DFT results

Ca2Pt3As (space group No. 166) by r²SCAN => volume-normalised absorption cross-section of a small spherical particle in water over 400–700 nm 21 μm²/μm³, volume-normalised absorption cross-section of a small spherical particle in water over 700–1350 nm 4.8 μm²/μm³